Computed values

Calculations on Li3 O8 Pt1 Rh3 (space group R-3m) with r²SCAN yield an ab-plane effective electron mass of 1.1 m_e and a me*[001] of 1.5 m_e. Calculations on B6 Cd1 O18 Sr6 Zr1 (space group R-3) with r²SCAN yield an ab-plane effective electron mass of 1.3 m_e and a me*[001] of 1.9 m_e. Calculations on Sr2MgRhO5 (space group Cmc21) with r²SCAN yield a me* along a of 1.3 m_e, an electron effective mass along the b axis of 6.2 m_e and a me*[001] of 10 m_e. With r2SCAN+rVV10, we obtain for chalconatronite (Na2Cu(CO3)2·3H2O) an electron effective mass along the b axis of 11 m_e and a me* at 5° from a of 20 m_e. Calculations on Mg1 Se2 Sr1 (space group R-3m) with r2SCAN+rVV10 yield an ab-plane effective electron mass of 0.42 m_e and a me*[001] of 0.41 m_e. Calculations on Al2 Cl2 S1 Se1 (space group Cm) with r2SCAN+rVV10 yield an electron effective mass along the b axis of 0.18 m_e, an effective electron mass at 6° to the c direction of 1.8 m_e and an effective electron mass at 6° to the a* axis of 18 m_e. Calculations on Cl1 P1 S5 (space group P1) with r2SCAN+rVV10 yield an electron effective mass at 7° from [011] of 0.82 m_e, an electron effective mass at 16° from [101] of 1.7 m_e and an electron effective mass at 14° from [110] of 2.0 m_e. With r2SCAN+rVV10, we obtain for La2Mn2Se5 (space group Ima2) an electron effective mass along the b axis of 0.58 m_e and a me* along a of 1.0 m_e. Calculations on Ag1 Br6 Rb1 Zr1 (space group P-31c) with r2SCAN+rVV10 yield an ab-plane effective electron mass of 2.4 m_e and a me*[001] of 9.4 m_e. With r2SCAN+U, we obtain for Ca2Cr(PO4)2·2H2O (space group P-1) an effective electron mass at 8° to the a* axis of 14 m_e and an effective electron mass at 9° to the c direction of 23 m_e. With r²SCAN, we obtain for ordered Na0.5Li0.5GeF3 (space group C2/c) a me* at 14° from a of 0.64 m_e, an electron effective mass along the b axis of 2.5 m_e and an electron effective mass at 14° from c* of 6.0 m_e. Calculations on Na2Fe(CO3)(PO4) (space group P21/m) with r2SCAN+U yield a me* along a of 32 m_e. With r2SCAN+rVV10, we obtain for FrNdZnSe3 (space group Cmcm) a me* along a of 0.29 m_e, a me*[001] of 0.48 m_e and an electron effective mass along the b axis of 0.93 m_e. With r2SCAN+U, we obtain for Na1 Ni1 O6 W1 Y1 (space group P21) an electron effective mass along the b axis of 4.2 m_e and an electron effective mass at 14° from [101] of 47 m_e. Calculations on H2 Rb2 Se1 (space group C2/c) with r2SCAN+rVV10 yield an electron effective mass along the b axis of 0.60 m_e, an electron effective mass at 5° from [101] of 0.66 m_e and an electron effective mass at 6° from [10−1] of 0.89 m_e. With r²SCAN, we obtain for Ba12SrCa3Ru8O36 (space group P-3m1) an ab-plane effective electron mass of 2.4 m_e. With r2SCAN+rVV10, we obtain for C14H11KO4 (space group C2/c) an electron effective mass along the b axis of 2.6 m_e, a conduction-band effective mass normal to the (001) plane of 6.0 m_e and a me* along a of 24 m_e. With r²SCAN, we obtain for bismuth magnesium titanate (space group P1) an electron effective mass at 13° from the b axis of 0.38 m_e, a me* at 20° from a of 0.39 m_e and an electron effective mass at 20° from [11−1] of 0.41 m_e. With r2SCAN+U, we obtain for Fe1 O6 Po1 Sr1 (space group C2) an electron effective mass at 22° from [101] of 1.6 m_e, an electron effective mass along the b axis of 3.9 m_e and an electron effective mass at 22° from [10−1] of 5.0 m_e. With r2SCAN+rVV10, we obtain for C15H15Cl5Cu5N3S3 (space group Cm) an electron effective mass along the b axis of 1.9 m_e, a me* at 7° from a of 3.4 m_e and an electron effective mass at 7° from c* of 18 m_e. Calculations on C9H7NS (space group P212121) with r2SCAN+rVV10 yield a me* along a of 2.5 m_e, an electron effective mass along the b axis of 8.6 m_e and a me*[001] of 23 m_e. Calculations on Np1 O5 Sr2 (space group C2/c) with r²SCAN yield a me*[001] of 1.9 m_e. With r2SCAN+rVV10, we obtain for F5 Fr1 Pb2 (space group I4/mmm) an ab-plane effective electron mass of 0.33 m_e and a me*[001] of 0.89 m_e. With r2SCAN+rVV10, we obtain for Ce1 Na1 Pb2 Te4 (space group P2/m) an electron effective mass along the b axis of 3.4 m_e, an electron effective mass at 6° from [101] of 6.9 m_e and an electron effective mass at 7° from [10−1] of 14 m_e.